DFT results

crystal	symmetry	system	functional	remark	result
TaNbNi	Fddd, orthorhombic	(1 0 0) surface, 5.0 Å film	DFT-PBEsol	-	surface energy σ 2.69 J m-2
non-crystalline Al$_{23.9}$Ti$_{7.5}$Si$_{6}$O$_{62.7}$	-	-	r2SCAN with HSE06's shift	a learned potential made the glass	calculated Tauc bandgap E$_{g}$ 4.398 eV; refractive index (633 nm) 1.801
MgIn$_{2}$SnAs$_{4}$	I$\bar{4}$2m, tetragonal	-	HSE06+SOC	-	undoped electrical conductivity over relaxation time at 600 K 0.00084 ×10¹⁸ per Ω m s; undoped electrical conductivity over relaxation time at 900 K 0.025 ×10¹⁸ per Ω m s
BaSnTe2F	P4/nmm	-	r2SCAN+rVV10	-	density of electronic states at ε$_{F}$ 0.41 per eV per atom
fluorite-type PtSn$_{2}$	-	-	DFT-r2SCAN	-	electronic DOS in a window of about ±0.2 eV centered on the Fermi energy 0.306 states/eV per atom; average Fermi velocity 9.574 10⁵ m/s
double perovskite barium indium niobate	-	antisite In on the Ba sublattice	r2SCAN with HSE06 band edges	-	E(1−/1+) - E$_{VBM}$ 2.56 eV; E$_{CBM}$ - E(1−/1+) 2.56 eV
hexagonal close-packed ruthenium metal	-	dilute Au solute	DFT-r2SCAN	it replaces Ru	heat of solution ΔH$_{sol}$ from the pure element 1.36 eV; dissolution energy at saturation 1.36 eV; ΔV 3.4 Å³ per solute atom; vacancy–solute binding energy at the most strongly binding neighbor site 0.43 eV
Ca2Mg6Y	P6/mmm	-	DFT-PBEsol	-	lowest zone-center optical phonon frequency (negative if imaginary) 85.46 cm-1
Rh$_{5}$ZnIn$_{4}$	P4/mmm, tetragonal	-	DFT-r2SCAN	-	unscreened free-carrier plasma energy ħω_p 4.45 eV; minimum unscreened plasma energy over polarizations 4.09 eV; energy of the lowest-lying plasmon 12.83 eV; Q$_{LSP}$ (−ε′/ε″) at 633 nm 0.01; absorptance averaged over the solar spectrum in the opaque limit 46 %; VLT (10 nm film) 28 %
Ba$_{2}$ScO$_{3}$Cl	P4/nmm, tetragonal	-	GW (G0W0@PBEsol)	-	calculated minimum vertical band gap 5.099 eV
SrGe$_{3}$Si	I4mm, tetragonal	-	MS-PBEl	-	electronic DOS in a window of about ±0.2 eV centered on the Fermi energy 0.393 states/eV per atom
ordered In$_{1.5}$Ga$_{0.5}$O$_{3}$	R$\bar{3}$, rhombohedral	-	DFT-r2SCAN	-	avg. Bader charge (In) 1.96 e; avg. Bader charge (Ga) 2.00 e; avg. Bader charge (O) -1.31 e